compound; symmetry; theory; remark; excess enthalpy over a mechanical mixture of R-3m Hf₂ZnN and R-3m Zr₂ZnN [meV per atom]
Zn₂ZrHf₃N₂; #8; r2SCAN+SOC; doubtful: it includes the strain energy of another functional's geometry; -4.498